- CdLaTl in #194: the RPA on formation and cohesion (on r²SCAN's orbitals) RPA energy of formation ΔEf -0.40 eV/atom
- C2IrY in #38: the RPA on formation and cohesion (on r²SCAN's orbitals) RPA energy of formation ΔEf -0.34 eV/atom, E_coh (RPA) 6.78 eV/atom